| Formula | Space group | Method | Result |
|---|---|---|---|
| orthorhombic AgSnIrS₃ | #63 | r2SCAN meta-GGA | interband part of Im ε(ω) at a photon energy of 0.5 eV 8.2; interband part of Im ε(ω) at a photon energy of 0.75 eV 11; interband part of Im ε(ω) at a photon energy of 1 eV 3.2; interband part of Im ε(ω) at a photon energy of 1.25 eV 3.2; interband part of Im ε(ω) at a photon energy of 1.5 eV 3.3; interband part of Im ε(ω) at a photon energy of 2 eV 6.7 |
| tetragonal HfIrAuZn | #119 | r2SCAN meta-GGA | interband part of Im ε(ω) at a photon energy of 0.5 eV 59; interband part of Im ε(ω) at a photon energy of 0.75 eV 45; interband part of Im ε(ω) at a photon energy of 1 eV 40; interband part of Im ε(ω) at a photon energy of 1.25 eV 34; interband part of Im ε(ω) at a photon energy of 1.5 eV 32; interband part of Im ε(ω) at a photon energy of 2 eV 25 |
| tetragonal Nb₃VRu₄ | #123 | r2SCAN meta-GGA | interband part of Im ε(ω) at a photon energy of 3 eV 30; interband part of Im ε(ω) at a photon energy of 5 eV 15 |
| tetragonal Zr₂RhPt₃Si₄ | #115 | r2SCAN meta-GGA | interband part of Im ε(ω) at a photon energy of 0.5 eV 15; interband part of Im ε(ω) at a photon energy of 0.75 eV 24; interband part of Im ε(ω) at a photon energy of 1 eV 22; interband part of Im ε(ω) at a photon energy of 1.25 eV 25; interband part of Im ε(ω) at a photon energy of 1.5 eV 28; interband part of Im ε(ω) at a photon energy of 2 eV 24 |
| cubic ScNiCu₄ | #216 | r2SCAN meta-GGA | interband part of Im ε(ω) at a photon energy of 3 eV 16; interband part of Im ε(ω) at a photon energy of 5 eV 5.5 |
| cubic Mn₂Rh₆B | #225 | r2SCAN meta-GGA | interband part of Im ε(ω) at a photon energy of 3 eV 17; interband part of Im ε(ω) at a photon energy of 5 eV 5.4 |
| tetragonal IrSn₄ | #142 | r2SCAN meta-GGA | interband part of Im ε(ω) at a photon energy of 0.5 eV 48; interband part of Im ε(ω) at a photon energy of 0.75 eV 50; interband part of Im ε(ω) at a photon energy of 1 eV 36; interband part of Im ε(ω) at a photon energy of 1.25 eV 37; interband part of Im ε(ω) at a photon energy of 1.5 eV 31; interband part of Im ε(ω) at a photon energy of 2 eV 29 |
| hexagonal YCuSi | #194 | r2SCAN meta-GGA | interband part of Im ε(ω) at a photon energy of 0.5 eV 7.5; interband part of Im ε(ω) at a photon energy of 0.75 eV 8.5; interband part of Im ε(ω) at a photon energy of 1 eV 65; interband part of Im ε(ω) at a photon energy of 1.25 eV 40; interband part of Im ε(ω) at a photon energy of 1.5 eV 27; interband part of Im ε(ω) at a photon energy of 2 eV 11 |
| tetragonal MoRh₃Ga₂ | #123 | r2SCAN meta-GGA | interband part of Im ε(ω) at a photon energy of 0.5 eV 36; interband part of Im ε(ω) at a photon energy of 0.75 eV 32; interband part of Im ε(ω) at a photon energy of 1 eV 35; interband part of Im ε(ω) at a photon energy of 1.25 eV 38; interband part of Im ε(ω) at a photon energy of 1.5 eV 36; interband part of Im ε(ω) at a photon energy of 2 eV 26 |
| rhombohedral Ti₃Ta₃Sb₂ | #155 | r2SCAN meta-GGA | interband part of Im ε(ω) at a photon energy of 3 eV 16; interband part of Im ε(ω) at a photon energy of 5 eV 9.7 |
| trigonal Pd₂CuAl₃ | #164 | r2SCAN meta-GGA | interband part of Im ε(ω) at a photon energy of 0.5 eV 49; interband part of Im ε(ω) at a photon energy of 0.75 eV 35; interband part of Im ε(ω) at a photon energy of 1 eV 25; interband part of Im ε(ω) at a photon energy of 1.25 eV 8.6; interband part of Im ε(ω) at a photon energy of 1.5 eV 5.2; interband part of Im ε(ω) at a photon energy of 2 eV 9.0 |
| monoclinic ZnGa₄Bi | #12 | r2SCAN meta-GGA | interband part of Im ε(ω) at a photon energy of 0.5 eV 69; interband part of Im ε(ω) at a photon energy of 0.75 eV 61; interband part of Im ε(ω) at a photon energy of 1 eV 63; interband part of Im ε(ω) at a photon energy of 1.25 eV 58; interband part of Im ε(ω) at a photon energy of 1.5 eV 51; interband part of Im ε(ω) at a photon energy of 2 eV 45 |
| orthorhombic BaPt₃GeP | #63 | r2SCAN meta-GGA | interband part of Im ε(ω) at a photon energy of 3 eV 13; interband part of Im ε(ω) at a photon energy of 5 eV 6.6 |
| monoclinic Sr₂Ir₂Ga | #15 | r2SCAN meta-GGA | interband part of Im ε(ω) at a photon energy of 3 eV 12; interband part of Im ε(ω) at a photon energy of 5 eV 5.3 |
| tetragonal Sr₂NiPd₃As₄ | #115 | r2SCAN meta-GGA | interband part of Im ε(ω) at a photon energy of 0.5 eV 77; interband part of Im ε(ω) at a photon energy of 0.75 eV 41; interband part of Im ε(ω) at a photon energy of 1 eV 36; interband part of Im ε(ω) at a photon energy of 1.25 eV 23; interband part of Im ε(ω) at a photon energy of 1.5 eV 12; interband part of Im ε(ω) at a photon energy of 2 eV 8.1 |
| orthorhombic NdGeSi | #74 | r2SCAN meta-GGA | interband part of Im ε(ω) at a photon energy of 3 eV 14; interband part of Im ε(ω) at a photon energy of 5 eV 11 |